Simulation summary

formula & symmetry & functional & result \\
\hline
AlCuTi6 & P-6m2 & r²SCAN & shortest Ti–Ti distance 2.75 angstrom; NN Ti–Al separation 2.81 angstrom; NN Ti–Cu separation 2.81 angstrom \\
CNS2Y4 & P-3m1 & r²SCAN & NN Y–N separation 2.48 angstrom; NN Y–C separation 2.50 angstrom; NN Y–S separation 2.78 angstrom \\
Al2NbNi4Sc & P4/mmm & r²SCAN & NN Nb–Ni separation 2.54 angstrom; NN Ni–Al separation 2.54 angstrom; NN Sc–Ni separation 2.65 angstrom \\
Co6GaLa12 & Im-3 & r²SCAN & shortest Co–Co distance 2.27 angstrom; NN La–Co separation 2.80 angstrom; NN La–Ga separation 3.67 angstrom \\
Fe2La2Mn & C2/m & r²SCAN & shortest Fe–Fe distance 2.44 angstrom; NN Mn–Fe separation 2.62 angstrom; NN La–Fe separation 2.97 angstrom \\
LiI (lithium iodide) & Fm-3m & r²SCAN+rVV10 & NN Li–I separation 2.98 angstrom \\
Ca4LaPd2 & P21/m & r²SCAN & NN Ca–Pd separation 2.90 angstrom; NN La–Pd separation 2.90 angstrom \\
Au6InSr12 & Im-3 & r²SCAN & shortest Au–Au distance 2.83 angstrom; NN Sr–Au separation 3.09 angstrom; NN Sr–In separation 3.91 angstrom \\
Sc2(SO4)3 & R-3c & r²SCAN & NN S–O separation 1.47 angstrom; NN Sc–O separation 2.07 angstrom \\
Li2O3Po & Cmme & r²SCAN+rVV10 & NN Li–O separation 1.95 angstrom; NN Po–O separation 1.97 angstrom \\
Ba2HO6Os & Cm & r²SCAN & NN O–H separation 0.97 angstrom; NN Os–O separation 1.79 angstrom; NN Ba–O separation 2.67 angstrom \\
Na3Pa2Te6Th & P-1 & r²SCAN+rVV10 & NN Na–Te separation 3.06 angstrom; NN Pa–Te separation 3.11 angstrom; NN Th–Te separation 3.13 angstrom \\
CsS4TlW & P21/m & r²SCAN+rVV10 & NN W–S separation 2.18 angstrom; NN Tl–S separation 3.09 angstrom; NN Cs–S separation 3.54 angstrom \\
AlGeLaY & Amm2 & r²SCAN & NN Al–Ge separation 2.60 angstrom; NN Y–Ge separation 3.12 angstrom; NN La–Al separation 3.17 angstrom \\
H9N2O4P & P21/c & r²SCAN+rVV10 & NN H–O separation 1.01 angstrom; NN N–H separation 1.03 angstrom; NN P–O separation 1.53 angstrom \\
HLi3MnO8P2 & P21 & r²SCAN+U & NN H–O separation 1.04 angstrom; NN P–O separation 1.52 angstrom; NN Li–O separation 1.93 angstrom; NN Mn–O separation 2.13 angstrom \\
AgBO2 (silver metaborate) & C2/c & r²SCAN+rVV10 & NN B–O separation 1.47 angstrom; NN Ag–O separation 2.18 angstrom \\
Ag2Ba2Zn3 & C2/m & r²SCAN & shortest Zn–Zn distance 2.50 angstrom; NN Ag–Zn separation 2.71 angstrom; NN Ba–Ag separation 3.38 angstrom \\
C20H15Br2NO & P-1 & r²SCAN+rVV10 & NN H–N separation 1.06 angstrom; NN C–H separation 1.08 angstrom; NN C–O separation 1.25 angstrom; NN C–N separation 1.33 angstrom; shortest C–C distance 1.39 angstrom; NN C–Br separation 1.89 angstrom \\
Br8Ge2TlV & P-3 & r²SCAN+U+rVV10 & NN Ge–Br separation 2.40 angstrom; NN V–Br separation 2.54 angstrom; NN Tl–Br separation 3.45 angstrom \\
Ca2Cu3Ge4Ir & P-4m2 & r²SCAN & NN Cu–Ge separation 2.40 angstrom; NN Ir–Ge separation 2.46 angstrom; NN Ca–Cu separation 3.15 angstrom \\
KLiUTe3 & Cmcm & r²SCAN+rVV10 & NN Li–Te separation 2.72 angstrom; NN U–Te separation 3.07 angstrom; NN K–Te separation 3.52 angstrom \\
Rh5AuGa4 & P4/mmm & r²SCAN & NN Rh–Ga separation 2.50 angstrom; NN Rh–Au separation 2.84 angstrom \\
InN2Zr3 & P63/mmc & r²SCAN & NN Zr–N separation 2.29 angstrom; NN In–Zr separation 3.12 angstrom \\